First-principles data

Q: What does r2SCAN+rVV10 give for C$_{24}$H$_{16}$Au$_{2}$N$_{8}$Pt (P$\bar{1}$)?
A: The DOS effective mass m$_{d}$* of the conduction band is 3.3 m_0, the electron effective density of states (Nc) at 300 K is 1.5e+20 per cm³, the E$_{CB2}$ − E$_{CB1}$ is 0.60 eV, the valence-band hole effective mass is 11 m_0, the valence band DOS mass is 7.1 m_0 and the effective density of states for holes at T = 300 K is 4.8e+20 per cm³.

Q: What does DFT (r2SCAN) give for Y$_{2}$SrK$_{7}$B$_{15}$O$_{30}$ (R32)?
A: The DOS effective mass m$_{d}$* of the conduction band is 0.63 m_0, the electron effective density of states (Nc) at 300 K is 1.2e+19 per cm³, the E$_{CB2}$ − E$_{CB1}$ is 0.97 eV, the valence-band hole effective mass is 4.6 m_0, the valence band DOS mass is 13 m_0 and the effective density of states for holes at T = 300 K is 1.2e+21 per cm³.

Task: estimate the DFT (r2SCAN) result for Zn$_{2}$TlCs$_{2}$F$_{7}$ (I4/mmm).
Answer: DOS effective mass m$_{d}$* of the conduction band 0.58 m_0, electron effective density of states (Nc) at 300 K 1.1e+19 per cm³, E$_{CB2}$ − E$_{CB1}$ 0.53 eV, valence-band hole effective mass 2.5 m_0, valence band DOS mass 5.4 m_0 and effective density of states for holes at T = 300 K 3.2e+20 per cm³

Q: What does DFT (r2SCAN) give for ErKP$_{4}$O$_{12}$ (P2$_{1}$)?
A: The DOS effective mass m$_{d}$* of the conduction band is 0.53 m_0, the electron effective density of states (Nc) at 300 K is 9.6e+18 per cm³, the E$_{CB2}$ − E$_{CB1}$ is 0.87 eV, the valence-band hole effective mass is 5.3 m_0, the valence band DOS mass is 7.3 m_0 and the effective density of states for holes at T = 300 K is 5e+20 per cm³.

Task: estimate the r2SCAN+U result for MnTiTaO6 (P42nm).
Answer: DOS effective mass m$_{d}$* of the conduction band 13 m_0, electron effective density of states (Nc) at 300 K 1.1e+21 per cm³, energy of the next same-spin conduction band above the lowest conduction band 0.00 eV, valence-band hole effective mass 3.4 m_0, valence band DOS mass 5.6 m_0 and effective density of states for holes at T = 300 K 3.3e+20 per cm³

Q: What does DFT (r2SCAN) give for TcEuSrH$_{6}$ (F$\bar{4}$3m)?
A: The DOS effective mass m$_{d}$* of the conduction band is 8.7 m_0, the electron effective density of states (Nc) at 300 K is 6.4e+20 per cm³, the energy of the next same-spin conduction band above the lowest conduction band is 1.73 eV, the energy separation to the opposite-spin conduction band minimum is 1.75 eV, the valence-band hole effective mass is 15 m_0 and the valence band DOS mass is 16 m_0.

Q: What does DFT (r2SCAN) give for ScPtF$_{7}$ (P2$_{1}$/c)?
A: The DOS effective mass m$_{d}$* of the conduction band is 5.2 m_0, the electron effective density of states (Nc) at 300 K is 3e+20 per cm³, the E$_{CB2}$ − E$_{CB1}$ is 0.00 eV, the valence-band hole effective mass is 7.6 m_0, the valence band DOS mass is 11 m_0 and the effective density of states for holes at T = 300 K is 8.8e+20 per cm³.

Task: estimate the r2SCAN+rVV10 result for C$_{12}$H$_{10}$ClIN$_{2}$ (P$\bar{1}$).
Answer: DOS effective mass m$_{d}$* of the conduction band 8.1 m_0, electron effective density of states (Nc) at 300 K 5.8e+20 per cm³, E$_{CB2}$ − E$_{CB1}$ 0.08 eV, valence band DOS mass 17 m_0, effective density of states for holes at T = 300 K 1.8e+21 per cm³ and VB1–VB2 splitting 0.06 eV

Q: What does DFT (r2SCAN) give for BaK$_{4}$Si$_{3}$O$_{9}$ (Ama2)?
A: The DOS effective mass m$_{d}$* of the conduction band is 0.48 m_0, the electron effective density of states (Nc) at 300 K is 8.4e+18 per cm³, the E$_{CB2}$ − E$_{CB1}$ is 1.18 eV, the valence-band hole effective mass is 35 m_0, the valence band DOS mass is 18 m_0 and the effective density of states for holes at T = 300 K is 1.9e+21 per cm³.

Q: What does r2SCAN+rVV10 give for C$_{8}$H$_{11}$Cl$_{3}$CuN$_{4}$O$_{3}$ (P$\bar{1}$)?
A: The DOS effective mass m$_{d}$* of the conduction band is 12 m_0, the electron effective density of states (Nc) at 300 K is 1.1e+21 per cm³, the energy of the next same-spin conduction band above the lowest conduction band is 0.06 eV, the energy separation to the opposite-spin conduction band minimum is 0.84 eV, the valence-band hole effective mass is 17 m_0 and the valence band DOS mass is 7.8 m_0.

Q: What does DFT (r2SCAN) give for Ac2ONF (P3m1)?
A: The DOS effective mass m$_{d}$* of the conduction band is 0.35 m_0, the electron effective density of states (Nc) at 300 K is 5.1e+18 per cm³, the E$_{CB2}$ − E$_{CB1}$ is 1.56 eV, the valence-band hole effective mass is 2.8 m_0, the valence band DOS mass is 4.9 m_0 and the effective density of states for holes at T = 300 K is 2.7e+20 per cm³.

Q: What does r2SCAN+rVV10 give for C$_{8}$H$_{8}$CuN$_{10}$O$_{4}$ (P2$_{1}$/c)?
A: The DOS effective mass m$_{d}$* of the conduction band is 20 m_0, the electron effective density of states (Nc) at 300 K is 2.2e+21 per cm³, the energy of the next same-spin conduction band above the lowest conduction band is 0.00 eV, the energy separation to the opposite-spin conduction band minimum is 1.13 eV, the valence-band hole effective mass is 15 m_0 and the valence band DOS mass is 16 m_0.

Q: What does r2SCAN+U+rVV10 give for MnCaCs$_{2}$Cl$_{6}$ (Fm$\bar{3}$m)?
A: The DOS effective mass m$_{d}$* of the conduction band is 6.8 m_0, the electron effective density of states (Nc) at 300 K is 4.4e+20 per cm³, the energy of the next same-spin conduction band above the lowest conduction band is 0.00 eV, the valence-band hole effective mass is 12 m_0, the valence band DOS mass is 17 m_0 and the effective density of states for holes at T = 300 K is 1.7e+21 per cm³.

Task: estimate the DFT (r2SCAN) result for In$_{2}$Ba$_{3}$O$_{5}$F$_{2}$ (I4/mmm).
Answer: DOS effective mass m$_{d}$* of the conduction band 0.41 m_0, electron effective density of states (Nc) at 300 K 6.6e+18 per cm³, E$_{CB2}$ − E$_{CB1}$ 1.16 eV, valence-band hole effective mass 0.83 m_0, valence band DOS mass 2.5 m_0 and effective density of states for holes at T = 300 K 1e+20 per cm³

Q: What does r2SCAN+U give for NaAg₂CeBr₆ (R3)?
A: The DOS effective mass m$_{d}$* of the conduction band is 31 m_0, the electron effective density of states (Nc) at 300 K is 4.4e+21 per cm³, the energy of the next same-spin conduction band above the lowest conduction band is 0.00 eV, the energy separation to the opposite-spin conduction band minimum is 0.56 eV, the valence band DOS mass is 25 m_0 and the effective density of states for holes at T = 300 K is 3.2e+21 per cm³.

Task: estimate the r2SCAN+rVV10 result for C₁₂HNF₁₀ (C2).
Answer: DOS effective mass m$_{d}$* of the conduction band 0.64 m_0, electron effective density of states (Nc) at 300 K 1.3e+19 per cm³, E$_{CB2}$ − E$_{CB1}$ 0.54 eV, valence-band hole effective mass 14 m_0, valence band DOS mass 8.2 m_0 and effective density of states for holes at T = 300 K 5.9e+20 per cm³